Calculated properties

* ordered NaMg0.5Zn0.5As (P-4m2, #115): r²SCAN (remark: doubtful: it includes the strain energy of another functional's geometry) enthalpy of mixing ΔH_mix from the P4/nmm end members NaMgAs and NaZnAs -9.668 meV atom⁻¹